{"formula": "InBN2", "sg": "P-4m2", "xc": "SevenNet-l3i5+D3(BJ) (machine-learned potential)", "volume of the conventional unit cell (4 atoms) [Å³]": 40.44}
{"formula": "SnGe2", "sg": "P-3m1", "xc": "DFT (LDA)", "volume of the conventional unit cell [Å³]": 152.7, "number of formula units Z": 2, "volume per atom [Å³]": 25.44}